First-principles data

| Crystal | Symmetry | Functional | Remark | Result |
|---|---|---|---|---|
| SnTaWO7 | P21/m | DFT (r2SCAN) | - | total spin moment 0.00 μB/formula unit |
| CoNi5Ir | I4mm | DFT (r2SCAN) | another spin order may be lower | total magnetic moment per formula unit 6.18 μB |
| Cr9 Os5 Pt1 | Cmm2 | DFT (PBE) | - | net magnetic moment 0.42 μB/formula unit |
| MnNiCl2I2 | Cm | DFT-LDA | another spin order may be lower | magnetic moment 6.86 μB/formula unit |
| As2 K2 Ni1 S2 Sr2 | Cmcm | DFT (r2SCAN) | - | net magnetic moment 0.00 μB/formula unit |
| Fe1 Sb1 Se4 | P6̄m2 | DFT-LDA | another spin order may be lower | net moment per formula unit 1.84 μB |
| Ga1 P1 Zr4 | P4/mcc | r2SCAN+rVV10 | - | magnetic moment 0.00 μB/formula unit |
| barium aluminate | Cm | DFT (PBEsol) | - | total magnetic moment per formula unit 0.00 μB |
| Ag4 Cu4 Ru1 | I4/mmm | DFT (r2SCAN) | another spin order may be lower | total magnetic moment per formula unit 1.53 μB |
| Pt5 Th1 | P6/mmm | r2SCAN+rVV10 | - | total magnetic moment 0.00 μB per formula unit |
| Mn2 Rh1 S8 Ti2 | C2/m | DFT (r2SCAN) | - | total magnetic moment 0.00 μB per formula unit |
| TlAcThN2 | I4mm | DFT (r2SCAN) | - | net magnetic moment 0.00 μB/formula unit |
| As3 Cd1 O6 Rb1 | Pbcm | DFT (r2SCAN) | - | magnetic moment per formula unit 0.00 μB |
| Ag1 Rb2 Se4 V1 | Fddd | r2SCAN+rVV10 | - | magnetic moment 0.00 μB/formula unit |
| Co2 Ga1 Ir2 Mn2 Si1 | P4̄m2 | hybrid DFT (HSE06) | - | magnetic moment 9.91 μB/formula unit |
| γ′-Fe₄C | Pm3̄m | DFT (PBEsol) | - | magnetic moment per formula unit 7.97 μB |